Calculated properties

- triclinic Sr2YPSe6 [P-1]: DFT (r2SCAN) conventional cell volume (Z = 2) 556.0 Å³